formula & symmetry & case & functional & remark & result \\
\hline
Au2 Ni1 Sn4 & C2/m, No. 12 & - & r2SCAN meta-GGA & - & elastic shear modulus 33.3 GPa; Young's modulus E 88.2 GPa; ν 0.33; density ρ 10.1 g/cm3; bulk modulus of elasticity 84.0 GPa; universal anisotropy index (5G_V/GR + KV/KR − 6) 2.0 \\
C5 Cr6 & C2/m, No. 12 & - & SevenNet-l3i5 (machine-learned potential) & - & formation energy -0.09 eV per atom \\
Gd1 O2 Se1 Sm1 & P3m1, No. 156 & - & r2SCAN meta-GGA & - & net magnetic moment excluding Sm 4f moments 0.00 μB per formula unit \\
Cl2 I2 Ta1 & Immm, No. 71 & S_Cl defect & r2SCAN+rVV10 with HSE06 band edges & - & charge-state transition level (+1/0) referenced to the VBM 0.54 eV; charge-state transition level (+1/0) under the CBM 1.46 eV; charge-state transition level (0/-1) referenced to the VBM 1.16 eV; charge-state transition level (0/-1) under the CBM 0.84 eV \\
a-TiO₂-Nb₂O₅-Ta₂O₅ (molar ratio 60.1:25.2:14.7) & - & - & r2SCAN+rVV10 & a learned potential made the glass; this method failed its lab check; its conductivities tend to be low & diffuson thermal conductivity (Allen-Feldman) at 300 K 0.879 W m-1 K-1; heat diffusivity at 300 K 0.371 mm²/s \\
B1 N2 Na2 Rb1 & I4/mmm, No. 139 & - & DFT-LDA & - & harmonic mean of the directional hole effective masses 2.181 m_0 \\
Co3 Cu1 Mg2 O8 & R3m, No. 160 & - & r2SCAN+U shifted to the HSE06 gap & - & n(0) 2.95; ion-clamped dielectric constant 8.72; index of refraction n for 589 nm light 1.58; long-wavelength birefringence 0.404; birefringence Δn at 589 nm 0.518; absorption threshold for vertical transitions at α = 1 μm⁻¹ 1.38 eV \\
Zr3AlO & Pm-3m & - & r2SCAN+rVV10 & the magnetic order is undecided & net spin moment 0.15 μ_B/atom \\
Rb2AgCuF6 & Fm-3m & - & HSE06 hybrid DFT & - & computed bandgap 1.36 eV \\
Ge1 O8 Pt2 Sn1 & Immm, No. 71 & - & DFT (PBEsol) & - & formation energy -1.11 eV per atom \\
ordered CdS₀.₂₅Se₀.₇₅ & Pmn2₁, No. 31 & P = 3 GPa & DFT (PBEsol) & - & lowest ω_opt(Γ) (< 0 if imaginary) 26.45 cm^-1 \\
Bi2 O6 Pd1 Zr1 & C2, No. 5 & Pd_Bi defect & r2SCAN with HSE06 band edges & - & ZPL energy for electron capture by the -1 charge state 1.61 eV; lattice reorganization energy λ (e⁻ capture, initial q = -1) 1.20 eV; average phonon energy ⟨ħω⟩ for electron trapping at a defect of charge -1 30 meV; lower bound on the electron–phonon coupling strength (Huang–Rhys S) for electron capture at defect charge -1 39.6; classical NMP barrier (e⁻ capture, initial charge state -1) 0.03 eV \\